First-principles data

[r²SCAN+rVV10] P4/nmm LaOBr(001) on I4/mmm Sr4P2O(001): work of separation per unit area = 0.275 J/m2, closest atomic contact across the interface = 3.28 Å, interfacial dipole energy = 0.101 eV
[DFT (r2SCAN)] Zr3Cu (Imm2): resistivity × MFP, worst axis = 20.4 ×10⁻¹⁶ Ω m²
[r²SCAN+U] monoclinic HgNiPuO6 (#15): magnitude of the Ni spin magnetic moment with spin-orbit coupling = 1.01 Bohr magnetons, magnitude of the Pu spin magnetic moment with spin-orbit coupling = 0.96 Bohr magnetons
[HSE06 + spin-orbit coupling] monoclinic NiPt2Se6 (#12), valence-band holes: (PF/τ)_max (300 K) = 7.3 ×10¹⁰ W/(m K² s), (PF/τ)_max (600 K) = 12 ×10¹⁰ W/(m K² s), (PF/τ)_max (900 K) = 16 ×10¹⁰ W/(m K² s)
[DFT (r2SCAN)] CrMnFe2 (P4mm): unscreened plasma energy of the conduction electrons = 3.45 eV, smallest principal Drude plasma energy ħω_p = 3.28 eV, energy of the lowest plasmon mode = 15.64 eV, percentage of solar radiation absorbed by an opaque slab = 41 %, fraction of daylight transmitted by a 10-nm-thick film = 19 %, energy width ΔE of the hyperbolic window = 0.00 eV
[DFT (r2SCAN)] orthorhombic Ti4Sb (#74) (remark: metallic, and in good metals electrons carry most of the heat): Pugh's ductility index (B/G) = 2.24, speed of longitudinal sound waves = 5.53 km s⁻¹, sound velocity vT (shear mode) = 2.93 km s⁻¹, vm = 3.27 km s⁻¹, Debye characteristic temperature = 375 K, minimum lattice thermal conductivity = 0.94 W/(m·K)
[r²SCAN+rVV10] melt-quenched amorphous Hf0.58Lu0.34Al0.08O1.79 (remark: a learned potential made the glass): density = 9.016 g/cm3, Young's modulus E = 136.765 GPa, average cation coordination number = 6.199, mean bond length = 2.137 Å, formation energy E_f = -3.703 eV atom⁻¹
[r²SCAN with HSE06 band edges] rhombohedral CdGa4As4Se (#160), In-on-Cd substitution (In_Cd), at the defect's most favorable μ limit: formation energy in the +1 charge state with the Fermi level at the valence band maximum = -0.63 eV, formation energy in the 0 charge state with the Fermi level at the valence band maximum = 0.48 eV
[r²SCAN+rVV10] monoclinic LiCaI3 (#11): n-type DOS effective mass = 1.0 m0, effective conduction band density of states (300 K) = 2.5e+19 cm^-3, energy offset of the second conduction band from the first = 0.45 eV, hole eff. mass = 1.3 m0, mdh* = 1.7 m0, NV (300 K) = 5.4e+19 cm^-3
[DFT (r2SCAN)] triclinic Sr5La19Bi3S29 (#1): shear modulus = 32 GPa, elastic modulus = 83 GPa
[r²SCAN+rVV10] tetragonal Sr2La4Sb3N2 (#139): σ_abs/V for a small spherical nanoparticle in water at λ = 400–700 nm = 7.2 μm²/μm³, σ_abs/V for a small spherical nanoparticle in water at λ = 700–1350 nm = 2.7 μm²/μm³
[DFT (r2SCAN)] orthorhombic FeAl6 (#63): cell volume per atom = 15 Å³ per atom
[DFT (r2SCAN)] cubic Mn3Ag (#221): total magnetic moment per atom = 0.0 μ_B/atom
[DFT (r2SCAN)] La5Ru (C2/m): bulk modulus B = 24 GPa
[r²SCAN+U] Mg14NiMnO16 (Pmmm): principal component of the electric field gradient at the nickel site = -3.22 ×10²¹ V/m², electric field gradient asymmetry η at the nickel nucleus = 0.12, Ni quadrupolar coupling constant CQ (absolute value) = 12.6 MHz, Ni NQR frequency ν_NQR (highest line) = 6.32 MHz, principal component of the electric field gradient at the manganese site = -2.06 ×10²¹ V/m², electric field gradient asymmetry η at the manganese nucleus = 0.47
[DFT (r2SCAN)] orthorhombic ZrWCo (011) (#74): surface energy γ = 2.6 J/m2